DFT results

| Compound | Space group | Functional | V spin magnetic moment ms [μ_B] |
|---|---|---|---|
| tetragonal Rh2VSn | #139 | DFT-LDA | 0.92 |